DFT results

compound; symmetry; functional; result
monoclinic PdGa2I6Br2; C2/m; r²SCAN+rVV10; "occupation n_4d per Pd atom 9.1; centroid of the occupied Pd 4d PDOS (E_VBM = 0) -1.78 eV; occupation n_4s per Ga atom 1.1; centroid of the occupied Ga 4s PDOS (E_VBM = 0) -6.91 eV; occupation n_4p per Ga atom 1.7; occupation n_5p per I atom 5.1"
AsP3O9; Cc; r2SCAN; "occupation n_4s per As atom 1.7; centroid of the occupied As 4s PDOS (E_VBM = 0) -7.06 eV; occupation n_4p per As atom 1.4; centroid of the occupied As 4p PDOS (E_VBM = 0) -5.76 eV; occupation n_3p per P atom 1.1; centroid of the occupied P 3p PDOS (E_VBM = 0) -6.49 eV"
Ba8InAl2; Immm; r2SCAN; "occupation n_5p per Ba atom 6.0; E_F-referenced center of mass of the occupied Ba 5p partial DOS -14.44 eV; occupation n_5s per In atom 1.6; E_F-referenced center of mass of the occupied In 5s partial DOS -4.74 eV; occupation n_5p per In atom 3.6; E_F-referenced center of mass of the occupied In 5p partial DOS -0.73 eV"
orthorhombic Zr3RuO; Cmcm; r2SCAN; "occupation n_4d per Zr atom 2.8; E_F-referenced center of mass of the occupied Zr 4d partial DOS -2.17 eV; occupation n_4d per Ru atom 7.3; E_F-referenced center of mass of the occupied Ru 4d partial DOS -2.63 eV; occupation n_2p per O atom 4.9; E_F-referenced center of mass of the occupied O 2p partial DOS -6.93 eV"